Calculated properties

At the HSE06 level, FeKO3Yb (space group Cmcm) shows a magnitude of the largest Fe magnetic moment within atomic spheres of 3.14 μB, a magnitude of the largest Yb magnetic moment within atomic spheres of 0.97 μB and a magnitude of the largest O magnetic moment within atomic spheres of 0.14 μB.